Calculated properties

ZnNi₄Zr [F-43m, #216], +1.6% biaxial strain in the (110) plane by PET-OMat-S (machine-learned potential) → energy relative to the unstrained cell 5.844 meV/atom, mean in-plane stress, positive in tension 4.425 GPa
TiMoN2 [Imm2], -1.6% biaxial strain in the (001) plane by GGA-PBE → energy relative to the unstrained cell 12.87 meV/atom, mean in-plane stress, positive in tension -13.16 GPa